At the PBEsol level, the Cd-Zr-Au compound CdZr2Au3 (P4/mmm) shows a conventional cell volume (6 atoms) of 112.5 Å³ and a volume per atom of 18.74 Å³.

According to SG4, beryllium zinc sulfide (BeZnS2) (I-42d) has a conventional cell volume of 262.4 Å³, a number of formula units Z of 4 and a volume per atom of 16.40 Å³.

At the LDA level, tungsten cobalt silicide (WCoSi) (F-43m) shows a cell volume V (12 atoms) of 163.1 Å³.

At the PBE level, rubidium lithium magnesium sulfide (RbLiMgS2) (I-4m2) shows a cell volume (Z = 2) of 239.5 Å³.

At the r²SCAN level, Zr2P2O (C2/m) shows a conventional cell volume of 378.4 Å³ and a number of atoms in the cell of 20.

At the r²SCAN level, barium platinum germanide (BaPtGe2) (Cmcm) shows a volume of the unit cell of 374.4 Å³ and a number of formula units Z of 4.

According to revTPSS, rock-salt SeSn has a volume of the unit cell of 214.9 Å³ and a number of formula units Z of 4.

At the PBEsol level, Pd4SiGe (P-6m2) shows a unit cell volume of 85.38 Å³, a number of formula units Z of 1 and a volume per atom of 14.23 Å³.

According to r²SCAN, the Ni-Pd-Pt compound Ni6PdPt (Fm-3m) has a volume of the conventional unit cell of 378.6 Å³, a number of formula units Z of 4 and a volume per atom of 11.83 Å³.

At the PBEsol level, 27H-SiC (P3m1) shows a unit cell volume (54 atoms) of 558.1 Å³.

According to r²SCAN, the Ti-Cd compound Ti2Cd (I4/mmm) has a unit cell volume (6 atoms) of 109.0 Å³ and a volume per atom of 18.17 Å³.

According to PET-OMAD-S (machine-learned potential), cesium rubidium thallium chloride (Cs2RbTlCl4) (I4/mmm) has a conventional cell volume (16 atoms) of 596.4 Å³.